Simulation summary

Within PET-MAD-S 1.6 (machine-learned potential), In3GaP2As2 (Amm2) is found to have a volume of the conventional unit cell of 410.5 Å³ and a number of atoms in the cell of 16. diamond-cubic germanium was studied in r2SCAN, where its unit-cell volume (8 atoms) equals 183.4 Å³ and its volume per atom equals 22.92 Å³. LaZn₂GaGe (Imm2, No. 44) was studied in SevenNet-l3i5 (machine-learned potential), where its volume of the unit cell (10 atoms) equals 200.4 Å³. RuPt₂NiAl₄ (Cmmm, No. 65) was studied in PBEsol, where its conventional cell volume (16 atoms) equals 214.2 Å³. Within r2SCAN, KScSe₂ (R3̄m, No. 166) is found to have a conventional cell volume (hexagonal axes) of 313.3 Å³ and a number of atoms in the cell of 12. Ca₅Mg₄N₆ (P2₁/c, No. 14) was studied in r2SCAN, where its volume of the conventional unit cell (Z = 2) equals 436.2 Å³. SrSiH6 (R-3m) was studied in PET-OMAD-S (machine-learned potential), where its unit cell volume (hexagonal axes) equals 227.7 Å³ and its number of formula units Z equals 3. Ba₂PtCu (R3m, No. 160) was studied in r2SCAN, where its cell volume V (hexagonal axes) equals 443.7 Å³ and its number of atoms in the cell equals 12. ScVO₂(SeO₃)₂ (P2₁/c, No. 14) was studied in r2SCAN, where its volume of the unit cell (Z = 4) equals 651.8 Å³. Within PBEsol, Si₅C (I4̄m2, No. 119) is found to have a volume of the unit cell (Z = 2) of 196.8 Å³. BaHgPb (P3̄m1, No. 164) was studied in r2SCAN, where its conventional cell volume equals 209.9 Å³ and its number of formula units Z equals 2. YMnNi (Cmcm, No. 63) was studied in r2SCAN, where its volume of the conventional unit cell equals 413.5 Å³ and its number of atoms in the cell equals 24.